SrPt$_2$SnAs (space group #11)
functional: rMS-RPBEl
cell volume: 213.6 Å³
number of formula units Z: 2
volume per atom: 21.36 Å³

Ni$_2$TiSiO$_6$ (space group #2)
functional: r2SCAN+U
unit cell volume: 200.0 Å³
number of atoms in the cell: 20

ordered ScAl$_{0.75}$Ga$_{0.25}$O$_3$ (space group #146)
functional: DFT-PBEsol
unit-cell volume (hexagonal axes, 60 atoms): 612.6 Å³
volume per atom: 10.21 Å³

ordered Ge$_{0.5}$Si$_{0.5}$O$_2$ (space group #44)
functional: TPSS
unit-cell volume: 464.8 Å³
number of atoms in the cell: 24

Ca$_3$PClBr$_2$ (space group #123)
functional: SCAN
unit cell volume: 194.6 Å³
number of formula units Z: 1

Co$_3$Cu$_2$H$_3$ (space group #139)
functional: DFT-r2SCAN
unit cell volume: 126.7 Å³
number of atoms in the cell: 16

TaWS$_8$ (space group #89)
functional: DFT-PBE
conventional cell volume (Z = 1): 187.9 Å³
volume per atom: 18.79 Å³

lithium nickel oxide (LiNiO$_2$) (space group #12)
functional: r2SCAN+U
volume of the unit cell (32 atoms): 262.7 Å³

Ti$_3$Ir$_2$NiAl$_3$ (space group #189)
functional: DFT-r2SCAN
unit-cell volume: 132.3 Å³
number of formula units Z: 1

NaUOsO$_6$ (space group #4)
functional: r2SCAN+U
unit cell volume: 242.6 Å³
number of atoms in the cell: 18

Ag$_7$Al (space group #139)
functional: GFN1-xTB (tight binding)
volume of the unit cell (Z = 2): 296.5 Å³

LiMn$_2$Cr$_3$O$_8$ (space group #160)
functional: PBE+U
cell volume (hexagonal axes, Z = 3): 454.9 Å³

CuAg$_2$NbS$_3$Te (space group #9)
functional: DFT-r2SCAN
conventional cell volume (32 atoms): 832.6 Å³

GaZrO$_4$ (space group #2)
functional: DFT-r2SCAN
volume of the unit cell: 569.3 Å³
number of formula units Z: 8

HfZrVN3 (space group P3m1)
functional: PET-MAD-S 1.6 (machine-learned potential)
cell volume V (6 atoms): 65.05 Å³
volume per atom: 10.84 Å³

In$_2$Au$_3$As$_5$ (space group #160)
functional: DFT-PBEsol
unit cell volume (hexagonal axes, Z = 3): 760.3 Å³

Ta2Nb3P5 (space group C2/m)
functional: DFT-r2SCAN
unit cell volume (20 atoms): 326.8 Å³

Zn$_4$SSe$_2$Te (space group #25)
functional: Stillinger-Weber (force field)
conventional cell volume: 188.4 Å³
number of formula units Z: 1

Fe$_2$Ge$_3$ (space group #116)
functional: HSE06+D3
unit cell volume: 279.6 Å³
number of atoms in the cell: 20
volume per atom: 13.98 Å³

YScInAl (space group #216)
functional: r2SCAN+SOC
unit cell volume (Z = 4): 366.2 Å³

Bi$_2$ScAlO$_6$ (space group #187)
functional: DFT-PBE
volume of the conventional unit cell (Z = 1): 142.5 Å³
volume per atom: 14.25 Å³

Hf4RuCo (space group P4/mmm)
functional: DFT-PBEsol
unit cell volume: 105.5 Å³
number of formula units Z: 1
volume per atom: 17.58 Å³

ordered In$_{0.8}$Al$_{0.2}$Sb (space group #8)
functional: PET-OMat-S (machine-learned potential)
cell volume: 703.3 Å³
number of atoms in the cell: 20
volume per atom: 35.16 Å³

ScTiMn$_3$Ge (space group #186)
functional: DFT-PBEsol
unit cell volume: 159.8 Å³
number of formula units Z: 2

GaAl$_4$As$_5$ (space group #82)
functional: DFT-PBEsol
volume of the conventional unit cell: 459.6 Å³
number of formula units Z: 2

AgCuRhO$_4$ (space group #74)
functional: DFT-r2SCAN
unit cell volume (28 atoms): 332.4 Å³

Pd$_4$SiGe (space group #187)
functional: PET-OMat-S (machine-learned potential)
cell volume V: 89.25 Å³
number of formula units Z: 1

iridium monoboride (IrB) (space group #63)
functional: DFT-r2SCAN
unit cell volume (8 atoms): 91.87 Å³
volume per atom: 11.48 Å³

cubic lanthanum aluminate (space group #221)
functional: r2SCAN+rVV10
unit cell volume: 53.85 Å³
number of atoms in the cell: 5

ilmenite-type CuVO$_3$ (space group #148)
functional: r2SCAN+U
conventional cell volume (hexagonal axes, Z = 6): 302.7 Å³

AlTaO4 (space group I41md)
functional: DFT-r2SCAN
unit-cell volume: 247.4 Å³
number of formula units Z: 4

YAG (YAG)
functional: DFT-r2SCAN
volume of the conventional unit cell: 1733 Å³
number of atoms in the cell: 160